Computed values

With hybrid DFT (HSE06), we obtain for NiCo5 [P2/m] a unit cell volume (Z = 1) of 70.86 Å³.
Calculations on NaBi2SbO6 [Pa-3] with r²SCAN+U yield a cell volume (Z = 4) of 613.2 Å³.